DFT results

Within PET-OMat-S (machine-learned potential), Nb6IrAu in Pm-3 is found to have a Poisson's ratio from the Hill-averaged bulk and shear moduli of 0.340, a longitudinal sound velocity v_l (polycrystalline) of 5.063 km s⁻¹, a transverse wave speed c_T in a polycrystalline solid of 2.494 km s⁻¹ and a Debye characteristic temperature from elastic data of 319.9 K. Within DFT-r2SCAN, Li3O4Ta in I-43m is found to have a Poisson's ratio from the Hill-averaged bulk and shear moduli of 0.237, a longitudinal sound velocity v_l (polycrystalline) of 5.766 km s⁻¹, a transverse wave speed c_T in a polycrystalline solid of 3.387 km s⁻¹ and a Debye characteristic temperature from elastic data of 532.0 K. vacancy-ordered double perovskite Rb2SnCl6 in Fm-3m was studied in DFT-PBEsol, where its Poisson's ratio from the Hill-averaged bulk and shear moduli equals 0.272, its longitudinal sound velocity v_l (polycrystalline) equals 2.671 km s⁻¹, its transverse wave speed c_T in a polycrystalline solid equals 1.494 km s⁻¹ and its Debye characteristic temperature from elastic data equals 162.4 K. AuNSr3 in Pm-3m was studied in optB88-vdW, where its Poisson's ratio from the Hill-averaged bulk and shear moduli equals 0.258, its longitudinal sound velocity v_l (polycrystalline) equals 3.747 km s⁻¹, its transverse wave speed c_T in a polycrystalline solid equals 2.141 km s⁻¹ and its Debye characteristic temperature from elastic data equals 234.9 K.